Calculated properties

Within HSE06+SOC, electrons in ZnGa2GeN4 (I-42m) is found to have a Seebeck coefficient S at T = 600 K and doping concentration 1e+18 cm⁻³ of -380 μV K⁻¹, a Seebeck coefficient S at T = 600 K and doping concentration 1e+19 cm⁻³ of -193 μV K⁻¹ and a Seebeck coefficient S at T = 600 K and doping concentration 1e+20 cm⁻³ of -61 μV K⁻¹. InAu<sub>6</sub>Sb (#25) was studied in HSE03, where its computed bandgap equals 0.0 eV. Within r²SCAN, Zr3Rh4Si4 (Immm) is found to have a shear modulus of elasticity of 96.1 GPa, a tensile modulus of 248 GPa, a Poisson's ratio ν of 0.29, a crystallographic density D<sub>x</sub> of 7.71 g cm⁻³, a K of 198 GPa and a universal anisotropy of 0.23. Within PBEsol, IrCo2Ni8 (C2/m) (-2% uniaxial strain along [010]) is found to have a magnetic moment of 0.8 μB/atom. Within Stillinger-Weber (force field), Cd5STe3Se (Pm) is found to have a V/N of 31 A^3/atom. Within r2SCANh, In<sub>6</sub>Bi<sub>7</sub>AcCaBa<sub>13</sub>O<sub>42</sub> (#146) is found to have a V/N of 15 A^3/atom. Within r2SCAN0, pseudo-hollandite Cr<sub>5</sub>TlSe<sub>8</sub> is found to have a magnetic moment of 1.1 μB/atom. Within r²SCAN, GdAu2(SO4)4 (C2/m) is found to have an effective density of states for holes at T = 300 K of 1.2e+20 per cm³, an energy offset ΔE to the next same-spin valence band of 1.46 eV and a ΔE to VB top of opposite spin of 1.51 eV. InPrBa<sub>2</sub>Se<sub>5</sub> (#36) was studied in r2SCAN+rVV10 (remark: 4f levels left out), where its hull distance equals 0.0 meV atom⁻¹ and its crystallographic density D<sub>x</sub> equals 5.58 g cm⁻³. HfTa2 (P-6m2) (on the lattice of HfZr2) was studied in HSE06, where its density of electronic states g(E) within roughly 0.2 eV on either side of the Fermi level equals 0.864 states/eV per atom and its average v<sub>F</sub> equals 4.338 10⁵ m/s. Within r2SCAN+rVV10 with HSE06 band edges, the trigonal La<sub>2</sub>O<sub>3</sub>(0001)/hexagonal Sr<sub>3</sub>GaN<sub>3</sub>(0001) heterojunction is found to have a VBO (La<sub>2</sub>O<sub>3</sub> relative to Sr<sub>3</sub>GaN<sub>3</sub>) of -1.79 eV and a CBO (La<sub>2</sub>O<sub>3</sub> relative to Sr<sub>3</sub>GaN<sub>3</sub>) of 2.06 eV. YLaO<sub>3</sub> (#73) was studied in HSE06 (remark: without LO-TO splitting), where its highest phonon wavenumber at q = 0 (without LO–TO splitting) equals 565 cm^-1. AuZrGe<sub>2</sub> (#123) was studied in PET-OMAD-S (machine-learned potential), where its V/N equals 17 A^3/atom. Within r2SCAN+SOC, Al5Sb3Te3 (Pmm2) (remark: The undoped crystal's own electrons and holes change the coefficient by 10 μV/K or more up to 10¹⁸ per cm³ at 900 K, and the second set's often at heavier doping and lower temperature too. Those values hang on the gap, and on giving electrons and holes the same relaxation time. r2SCAN usually makes a gap too narrow. HSE06 gives these bands a gap of 1.43 eV) is found to have a thermopower S (undoped, T = 600 K) of -366 μV K⁻¹ and a thermopower S (undoped, T = 900 K) of -303 μV K⁻¹. Within r²SCAN, Ga<sub>6</sub>Mg<sub>2</sub>La (#71) is found to have a CIELAB lightness L* of 83, a CIE 1976 a* coordinate of -1, a CIE 1976 b* coordinate of 2 and a CIE 1976 a,b chroma of 2. Within r²SCAN, CaAsP (#5) is found to have a Fröhlich polaron coupling constant for holes of 0.494, a binding energy of the hole polaron of 12 meV, a polaron-renormalised hole mass of 0.59 m_e and a mean polar LO phonon energy of 24 meV. Cu<sub>2</sub>Ca<sub>6</sub>Si<sub>7</sub> (#12) was studied in r²SCAN, where its ε″ (interband, 0.5 eV) equals 31, its ε″ (interband, 0.75 eV) equals 16, its ε″ (interband, 1 eV) equals 14, its ε″ (interband, 1.25 eV) equals 12, its ε″ (interband, 1.5 eV) equals 11 and its ε″ (interband, 2 eV) equals 13. Within r²SCAN, a neutral vacancy on the copper sublattice in CdCu<sub>2</sub>SiTeSe<sub>3</sub> (#8) (μ_Cu at the Cu-rich limit) is found to have an E<sub>form</sub> of 0.1 eV. Within r²SCAN, Sn<sub>2</sub>Cu<sub>3</sub>Ca (#12) is found to have a N_3d(E<sub>F</sub>) of Ca in states/(eV·Ca atom) of 0.35, a N_3d(E<sub>F</sub>) of Cu in states/(eV·Cu atom) of 0.11, a N_5s(E<sub>F</sub>) of Sn in states/(eV·Sn atom) of 0.030 and a N_5p(E<sub>F</sub>) of Sn in states/(eV·Sn atom) of 0.54. Ca<sub>3</sub>C<sub>3</sub>Se (#156) was studied in HSE06, where its computed bandgap equals 2.1 eV. Within r²SCAN, BaTa2O3(AsO4)2 (R-3m) is found to have a B/G of 1.64, a compressional wave velocity of 5.22 km s⁻¹, a shear wave velocity of 3.03 km s⁻¹, an average sound velocity of 3.36 km s⁻¹, a Θ<sub>D</sub> of 401 K and a minimum lattice thermal conductivity of 1.0 W/m-K. Within r²SCAN, MoCa<sub>3</sub>N<sub>3</sub> (#176) is found to have a shear modulus of elasticity of 27.5 GPa, a tensile modulus of 69.8 GPa, a Poisson's ratio ν of 0.27, a crystallographic density D<sub>x</sub> of 3.48 g cm⁻³, a K of 49.5 GPa and a universal anisotropy of 1.8. Within r²SCAN, Bi<sub>3</sub>Sc<sub>4</sub>Ca<sub>2</sub>O<sub>2</sub> (#139) is found to have a d(log moment)/d(log volume) of 2.42 and a K of 67.9 GPa. Within r2SCAN+U, FeZnGd<sub>2</sub>O<sub>6</sub> (#148) is found to have a formation energy of -2.6 eV atom⁻¹.